First-principles data

LDA gives a neutral Mg antisite on the Sb site in Ba1 Mg2 Sb2 [#15] (40-site supercell) (remark: doubtful: a missing or small moment may come from starting with too little spin, or none) a net μ_spin per cell of 0.000 μ_B and a highest spin moment of any atom of 0.000 μ_B. r2SCAN+rVV10 predicts that C15H17N3O5 [#4] has a ΔE_hull of 295 meV atom⁻¹, an E_coh of 4.80 eV atom⁻¹ and a density ρ of 1.47 g/cm^3. the RPA on the spins' coupling (on r2SCAN+U's orbitals) gives Hf1 O6 V2 [#12] (remark: too small to rank the orders) an E_AFM − EFM (RPA) of -1 meV per magnetic atom. r2SCAN+rVV10 gives the 119Sn Mössbauer spectrum of Mg3 Sn1 Te4 [#121] a δ(Sn) relative to CaSnO3 or SnO2 of 3.88 mm/s, a quadrupole splitting ΔEQ of Sn of 0.01 mm/s, a main component Vzz of the EFG tensor at Sn of -0.179 ×10²¹ V/m² and an EFG asymmetry parameter η at the Sn site of 0.00. r²SCAN predicts that Al1 Ir5 V4 [#123] has an elastic shear modulus of 145 GPa, an E of 368 GPa, a Poisson ratio of 0.27, a density ρ of 14.4 g/cm^3, a bulk modulus of elasticity of 269 GPa and a universal anisotropy of 0.44. r²SCAN gives Bi2 O5 Rb4 [#8] an electron effective mass for density of states calculations of 3.1 m_0, a conduction-band effective DOS at 300 K of 1.4e+20 per cm³, a ΔE to next CB of 0.45 eV, an effective mass of holes of 9.7 m_0, a valence-band density-of-states effective mass of 6.8 m_0 and a valence-band effective DOS at 300 K of 4.5e+20 per cm³. r2SCAN+U and HSE06 predicts that Ba4Cr2WMoO12 [R-3m] (remark: has imaginary modes) has an electronic dielectric constant of 5.46, a refraction index of 2.34, a birefringence of 0.001, an optical reflectivity at photon energies below Eg of 0.161, an electronic polarizability αe of 37.1 Å³ per formula unit and an ωLO,max of 727 cm⁻¹. r²SCAN gives In1 La2 Ni1 [#123] an elastic shear modulus of 16.2 GPa, an E of 44.3 GPa, a Poisson ratio of 0.37, a density ρ of 7.13 g/cm^3, a bulk modulus of elasticity of 55.0 GPa and a universal anisotropy of 0.22. r²SCAN gives Fe2 Ta1 Ti3 [#123] an elastic shear modulus of 70.9 GPa, an E of 177 GPa, a Poisson ratio of 0.25, a density ρ of 8.31 g/cm^3, a bulk modulus of elasticity of 117 GPa and a universal anisotropy of 0.37. HSE predicts that a missing Pd atom in Ba1 O6 Pd1 Te1 [#149] has a trap level Et − Ev (1+/0) of 0.35 eV, a trap depth Ec − Et (1+/0) of 2.96 eV, a trap level Et − Ev (0/2-) of 2.22 eV, a trap depth Ec − Et (0/2-) of 1.10 eV, a trap level Et − Ev (2-/4-) of 2.84 eV and a trap depth Ec − Et (2-/4-) of 0.48 eV. r²SCAN gives Al1 N1 O2 Zn2 [#36] a frequency of the strongest IR mode of 598 cm⁻¹, a highest infrared intensity among the vibrational modes of 555 km/mol, a total integrated IR intensity of 3906 km/mol and an ωLO,max of 852 cm⁻¹. r2SCAN+U+rVV10 predicts that Ge2 I6 V1 [#12] has a formation enthalpy of -0.46 eV atom⁻¹.